Simulation summary

* NiCu3 (space group Pmmm): DFT (LDA) unit cell volume 42.38 Å³, number of formula units Z 1
* Ti4WN5 (space group Fmmm): DFT-PBEsol unit cell volume (Z = 4) 378.4 Å³